{"formula": "ScZnGa", "sg": "P-6m2", "xc": "DFT (r2SCAN)", "Fermi-level spin polarization [%]": -10}